DFT results

Ba2SbI in I41/amd | r2SCAN+rVV10 | cell volume (Z = 4): 712.5 Å³
Sr4ZnCdGe4O2S12 in #81 | DFT-HSE06 | cell volume: 572.0 Å³ | number of atoms in the cell: 24 | volume per atom: 23.83 Å³
As2Se3 in #12 | r2SCAN+rVV10 | cell volume (Z = 4): 483.6 Å³
stishovite (SiO2) | CHGNet 0.3.0 (machine-learned potential) | cell volume (Z = 2): 48.22 Å³ | volume per atom: 8.037 Å³
BaMg6Zn4 in #187 | PET-OMAD-S (machine-learned potential) | cell volume (Z = 1): 236.1 Å³
RbYU2O8 in #166 | DFT-r2SCAN | cell volume (hexagonal axes): 508.7 Å³ | number of formula units Z: 3
Rb5AgC2O6F2 in #6 | DFT-HSE06 | cell volume (Z = 1): 306.4 Å³ | volume per atom: 19.15 Å³
WSi in P213 | DFT (LDA) | cell volume (Z = 4): 112.0 Å³ | volume per atom: 14.01 Å³
CsCaTlF4 in #107 | DFT-HSE06 | cell volume (Z = 2): 293.3 Å³
Sc2Al2GaN5 in #166 | MS0 | cell volume (hexagonal axes): 294.1 Å³ | number of atoms in the cell: 30
Mn3CuO4 in #166 | DFT-PBEsol | cell volume (hexagonal axes): 239.7 Å³ | number of atoms in the cell: 24
Mn2Co3Ni5 in #123 | MACE-MPA-0 (machine-learned potential) | cell volume (Z = 1): 112.5 Å³ | volume per atom: 11.25 Å³
B1 HfN | DFT-HSE06 | cell volume (8 atoms): 92.44 Å³
YGaAl2 in #123 | DFT-HSE06 | cell volume (4 atoms): 76.34 Å³
RbAgSiF6 in #149 | PET-MAD-S 1.6 (machine-learned potential) | cell volume: 154.9 Å³ | number of formula units Z: 1
Bi3InTe6 in #160 | r2SCAN+rVV10 | cell volume (hexagonal axes): 1021 Å³ | number of formula units Z: 3
Ta5NbC3Se6 in #8 | rVV10 | cell volume (30 atoms): 537.3 Å³
LiScIrGa in F-43m | DFT-r2SCAN | cell volume (Z = 4): 244.6 Å³ | volume per atom: 15.29 Å³
Ba2AuSbS4 in #47 | PET-OMAD-S (machine-learned potential) | cell volume (Z = 1): 224.4 Å³ | volume per atom: 28.05 Å³
Pb5CdS6 in #164 | DFT-r2SCAN | cell volume (12 atoms): 306.0 Å³
CaO in #216 | rigid-ion Morse (force field) | cell volume (Z = 4): 148.6 Å³ | volume per atom: 18.58 Å³
Cd4BiTeSBr in I-4m2 | DFT-PBEsol | cell volume: 406.0 Å³ | number of atoms in the cell: 16 | volume per atom: 25.37 Å³
Rh4Co5 in I4/mmm | DFT-PBEsol | cell volume (Z = 2): 214.7 Å³
CuMgO2 in C2/m | r2SCAN+rVV10 | cell volume: 77.20 Å³ | number of formula units Z: 2
NaSnAs in #186 | r2SCAN+rVV10 | cell volume (6 atoms): 166.1 Å³
YHBr in R-3m | DFT-PBE | cell volume (hexagonal axes): 407.3 Å³ | number of atoms in the cell: 18
Pb4SSe3 in Pmmm | r2SCAN+rVV10 | cell volume (8 atoms): 226.2 Å³
NbMo3CN3 in #156 | DFT-PBEsol | cell volume: 81.37 Å³ | number of atoms in the cell: 8
melilite-type Nd2Be2SiO7 | r2SCAN+rVV10 | cell volume: 269.8 Å³ | number of formula units Z: 2
Nb10Si7 in #162 | PET-OMat-S (machine-learned potential) | cell volume (17 atoms): 276.2 Å³ | volume per atom: 16.25 Å³
CsSc16N16 in #65 | DFT-r2SCAN | cell volume: 902.2 Å³ | number of atoms in the cell: 66
Ti2Co3Ni3 in P-6m2 | DFT-r2SCAN | cell volume (8 atoms): 92.32 Å³ | volume per atom: 11.54 Å³